We ran r2SCAN+U+rVV10 on C4H12N2O6V2 in #14 and found that its me* is 5.20 m0.

We ran r2SCAN on CsB3O5 in P212121 and found that its me* is 0.56 m0.

We ran r2SCAN+rVV10 on CaF4In2 in #139 and found that its me* is 0.32 m0.

We ran r2SCAN+rVV10 on Ba2SeTe in #123 and found that its me* is 0.40 m0.

We ran r2SCAN+SOC on Cl3Mg3P in #6 and found that its me* is 0.36 m0.

We ran r2SCAN on Cd6MgS7 in #160 (+0.75% biaxial strain in the (0001) plane) and found that its me* is 0.18 m0.

When CoGeV in #216 is calculated with r2SCAN, the me* is 0.43 m0.

We ran r2SCAN on LaY3Sc4O12 in Pm and found that its me* is 2.40 m0.